First-principles data

According to DFT (PBE), Sr2PbSnO6 in Fm-3m has a unit-cell volume of 592.4 Å³ and a number of atoms in the cell of 40. According to DFT (r2SCAN), Zr3HgO in #63 has a cell volume V of 361.4 Å³ and a number of atoms in the cell of 20. According to DFT (PBEsol), cubic boron monoarsenide has a unit-cell volume (Z = 4) of 108.5 Å³ and a volume per atom of 13.56 Å³. According to DFT (r2SCAN), TbFe6Sn6 in #63 has a unit cell volume of 910.5 Å³ and a number of formula units Z of 4.